CdBe$_2$Se$_3$ (Fdd2), T = 300 K | r²SCAN | median MFP of heat-carrying phonons 210 nm | median v$_g$ of heat-carrying phonons 2.3 km s⁻¹ | median lifetime of heat-carrying phonons 71 ps
Y$_3$In$_3$TiS$_8$ (R-3m) | HSE06 with spin–orbit coupling | intrinsic electrical conductivity divided by the relaxation time at room temperature 0.0034 ×10¹⁸ per Ω m s | intrinsic electrical conductivity divided by the relaxation time at 600 K 0.17 ×10¹⁸ per Ω m s | intrinsic electrical conductivity divided by the relaxation time at 900 K 0.84 ×10¹⁸ per Ω m s